First-principles data

When the (001) surface of HfZr3Ga2 (Fmm2) (ending in 2 Zr over Hf and, on the other side, ending in Zr over 2 Ga) is calculated with r2SCAN, the mean surface energy is 2.03 J/m² and the mean tensile surface stress averaged over directions is 1.5 N/m.